B2 AlNi [Pm-3m]; r2SCAN+SOC; cell volume V (Z = 1) 23.48 Å³; volume per atom 11.74 Å³
tetragonal MnPt<sub>2</sub>Cd [P4/mmm]; GGA-PBEsol; volume of the conventional unit cell (4 atoms) 61.38 Å³
orthorhombic NbVO<sub>4</sub> [Cmmm]; CHGNet 0.3.0 (machine-learned potential); volume of the conventional unit cell (12 atoms) 138.8 Å³
monoclinic TiSi<sub>4</sub>C<sub>5</sub> [Cm]; GGA-PBEsol; volume of the unit cell (Z = 2) 216.4 Å³; volume per atom 10.82 Å³